Simulation summary

Formula & Space group & Method & Remark & Result \\
\hline
orthorhombic Mo$_{2}$Ta$_{2}$Ge$_{3}$Si$_{5}$ & Amm2 & AM05 & - & unit cell volume (24 atoms) 343.6 Å³; volume per atom 14.32 Å³ \\
PtCu$_8$K$_{40}$O$_{16}$Se$_7$ & I4/mmm, no. 139 & HSEsol & - & unit cell volume 3803 Å³; number of atoms in the cell 144 \\
Mo$_2$WTe$_2$Se$_2$S$_2$ & P3m1, no. 156 & r2SCAN+rVV10 & - & cell volume 197.0 Å³; number of atoms in the cell 9; volume per atom 21.89 Å³ \\
InAuHf & F$\bar{4}$3m, no. 216 & DFT (PBEsol) & - & volume of the conventional unit cell (12 atoms) 259.8 Å³ \\
C$_6$H$_8$BKN$_4$ & Cmc2$_1$, no. 36 & r2SCAN+rVV10 & - & unit-cell volume (Z = 4) 834.4 Å³ \\
V8GaSi7As8 & P-4m2 & DFT (r2SCAN) & - & unit cell volume (24 atoms) 344.4 Å³; volume per atom 14.35 Å³ \\
ordered Si$_{0.75}$Ge$_{0.25}$C & Amm2, no. 38 & hybrid DFT (HSE06) & - & cell volume V 177.8 Å³; number of atoms in the cell 16; volume per atom 11.12 Å³ \\
Eu3In2P4 & Pnnm & r2SCAN+D4 & - & unit cell volume (18 atoms) 448.7 Å³ \\
GeScSbTe$_4$ & Cm, no. 8 & r2SCAN+rVV10 & - & unit cell volume 862.0 Å³; number of formula units Z 4 \\
GaMg$_2$AgSe$_4$ & I$\bar{4}$2m, no. 121 & hybrid DFT (HSE06) & - & unit cell volume 412.2 Å³; number of atoms in the cell 16; volume per atom 25.76 Å³ \\
MgHgZnCdS4 & Cm & BEEF-vdW & - & conventional cell volume (16 atoms) 389.0 Å³; volume per atom 24.31 Å³ \\
Hf$_3$GeO$_8$ & I$\bar{4}$2m, no. 121 & hybrid DFT (HSE06) & - & volume of the unit cell (Z = 2) 259.0 Å³ \\
ordered AgGa$_{0.5}$Al$_{0.5}$Se$_2$ & I$\bar{4}$, no. 82 & hybrid DFT (HSE06) & - & volume of the conventional unit cell 399.2 Å³; number of atoms in the cell 16 \\
PdSr$_2$O$_4$ & Pbam, no. 55 & r2SCAN+D3(BJ)-ATM & - & volume of the unit cell 196.8 Å³; number of atoms in the cell 14 \\
alpha-Ta$_3$P & - & DFT (r2SCAN) & - & conventional cell volume 519.4 Å³; number of formula units Z 8; volume per atom 16.23 Å³ \\
SnPbZr$_2$Hf$_4$B$_{10}$ & P3m1, no. 156 & DFT (r2SCAN) & - & volume of the unit cell (Z = 1) 221.6 Å³; volume per atom 12.31 Å³ \\
palladium sulfide & P4$_2$/mmc, no. 131 & PET-OMat-S (machine-learned potential) & - & cell volume 77.29 Å³; number of formula units Z 2 \\
Ta$_2$N$_2$PBr & Pc, no. 7 & PBE+D3(BJ) & - & cell volume V (12 atoms) 221.3 Å³ \\
Sn$_4$AgPd & P4/mmm, no. 123 & hybrid DFT (HSE06) & - & volume of the unit cell (6 atoms) 144.4 Å³ \\
Mo$_6$ZrO$_{20}$ & P$\bar{1}$, no. 2 & rev-vdW-DF2 & - & volume of the conventional unit cell 776.0 Å³; number of formula units Z 2 \\
K2OsO2Br4 & I4/mmm & DFT (PBE) & - & unit cell volume (18 atoms) 528.8 Å³ \\
In$_2$RhCoO$_8$ & P$\bar{1}$, no. 2 & DFT (PBEsol) & doubtful & unit cell volume 131.9 Å³; number of atoms in the cell 12 \\
Ag2SnGeTe4 & Fmm2 & DFT (r2SCAN) & - & volume of the unit cell 1041 Å³; number of atoms in the cell 32 \\
V$_4$WZr & F$\bar{4}$3m, no. 216 & DFT (r2SCAN) & - & conventional cell volume (Z = 4) 364.1 Å³; volume per atom 15.17 Å³ \\
Nd3Se4 & I-43d & r2SCAN+rVV10 & - & conventional cell volume (28 atoms) 703.1 Å³ \\
cubic Laves phase Rh$_2$Sm & - & r2SCAN+D4 & - & cell volume 426.7 Å³; number of formula units Z 8 \\
CuAu-ordered Ga$_{0.5}$In$_{0.5}$Sb & P$\bar{4}$m2, no. 115 & DFT (PBE) & - & unit cell volume 134.5 Å³; number of atoms in the cell 4 \\
potassium bismuth sulfide & Imma, no. 74 & DFT (r2SCAN) & - & unit cell volume 843.6 Å³; number of atoms in the cell 32 \\
Os$_2$Ta & I4$_1$/amd, no. 141 & DFT (r2SCAN) & - & volume of the conventional unit cell 367.0 Å³; number of formula units Z 8; volume per atom 15.29 Å³ \\
NbTi$_3$N$_4$ & P6$_3$/mmc, no. 194 & DFT (r2SCAN) & - & unit cell volume (Z = 2) 156.5 Å³ \\
ordered Hf$_{0.5}$Zr$_{0.5}$Nb$_2$Al$_4$ & P4/mmm, no. 123 & DFT (r2SCAN) & - & conventional cell volume 243.9 Å³; number of atoms in the cell 14 \\
cadmium indium sulfide & I4/m, no. 87 & DFT (r2SCAN) & - & conventional cell volume 366.0 Å³; number of atoms in the cell 14 \\